First-principles data

PBEsol predicts that a Cr_Mo center (next to 6 Se) in a sheet of NbMo₂Se₄Te₂ (1 in 6) (remark: doubtful: the cells may differ in a second way, such as a distortion that only some of them made, so their differences needn't come from the stated change) has a WF of 5.1 eV. r2SCAN gives the (011) face of Ti-W compound TiW in Pmmn (TiW-terminated, with 2 W beneath) a WF of 3.9 eV. r2SCAN predicts that the (001) MnAsS surface in Pmn2₁ (S-terminated, with Mn beneath) has a WF of 5.0 eV. rMS-RPBEl gives the (101) face of hafnium nickel silicide (Hf₄NiSi) in P4/mcc (8.0 Å film) a WF of 3.4 eV. r2SCAN+rVV10 gives the (0001) face of In-Bi compound In₂Bi in P6₃/mmc (terminated by half a layer of In, with InBi beneath) a WF of 4.1 eV. r2SCAN gives the (001) surface of CuB3SeS3 in C2/m a WF of 4.8 eV. r2SCAN predicts that the (001) face of hafnium selenide (Hf₄Se) in I-42d has a WF of 3.4 eV. r2SCAN+D3(BJ)-ATM predicts that a sheet of PtV2Te6 in C2/m (1 layer) has a WF of 5.1 eV. r2SCAN gives the (001) face of strontium copper iron oxide (Sr₃CuFe₂O₈) in Pmmm (terminated by half a layer of CuO, with O beneath) a WF of 5.1 eV. r2SCAN predicts that the (101) face of thulium platinum silicide (TmPtSi) in Pnma (Tm₂PtSi-terminated, with Pt beneath) has a WF of 3.2 eV. r2SCAN predicts that the (10-11) face of Sc-Zr-Al compound Sc₃ZrAl₈ in R3m (terminated by half a layer of Al, with Sc, 3 Al and Zr beneath) has a WF of 3.9 eV. r2SCAN+SOC predicts that the (100) surface of BaFeP in P4/nmm (5.7 Å film) has a WF of 2.6 eV. r2SCAN predicts that a (100) film of NbPt6Ni2 (about 11 Å thick (on the ordered crystal's own axes)) has a WF of 5.1 eV. PBEsol predicts that the (110) face of Zr-Zn-In compound Zr₄ZnIn in C2/m (3.6 Å film) has a WF of 3.4 eV. r2SCAN gives the (110) surface of RuAl6 in Cmcm (ending in Al over 2 Al) a WF of 4.5 eV. Experimentally, NbN (phase not stated) has a work function of 3.92 eV. r2SCAN gives the (20-21) anti-NiAs-type niobium mononitride surface a WF of 3.7 eV. Experimentally, Pt (Fm-3m) has a work function of 5.36 eV (average value). BEEF-vdW gives the (311) face of Pt (platinum) in Fm-3m (5.9 Å film) a WF of 6.1 eV. r2SCAN gives the (110) surface of Ag3Zn5 in Cmmm (ending in half a plane of AgZn over Ag) a WF of 4.5 eV. r2SCAN predicts that the (100) A15-type V₃Ge surface (V₂Ge-terminated, with V beneath) has a WF of 4.5 eV. r2SCAN gives the (116) face of Sc-Ti-Al compound Sc₂TiAl₆ in I4₁/amd a WF of 4.2 eV. r2SCAN gives a film, in (110) orientation, of Zr-Nb-In compound Zr₂NbIn (about 12 Å thick) a WF of 4.3 eV. r2SCAN+D3(BJ) gives a nanosheet of NiTeS in P3m1 (2 layers) (remark: doubtful) a WF of 4.4 eV. r2SCAN gives the (101) surface of Y4HfN5 in I4 (ending in Y over N, Y, N and Hf) a WF of 3.1 eV. r2SCAN+rVV10 predicts that the (22-1) face of cobalt rhodium sulfide (CoRh₂S₄) in C2/m (no spin) has a WF of 5.5 eV.